Simulation summary

## In8N2AsP3Sb2 (C2)
SevenNet-0 (machine-learned potential) results
volume of the unit cell: 834.7 Å³
number of formula units Z: 2